{"compound": "ZrGeTe", "space_group": "P4/nmm", "method": "r2SCAN+rVV10", "single-layer E_vac − E_VBM (E_vac − EF for a metal) [eV]": 4.82, "work function difference ΔΦ between the two faces of a free-standing layer [eV]": 0.00, "theoretical bulk-to-monolayer band-gap widening [eV]": 0.00, "net magnetic moment per unit area of a freestanding monolayer [μB per nm²]": 0, "layer exfoliation energy [meV/Å^2]": 29.3}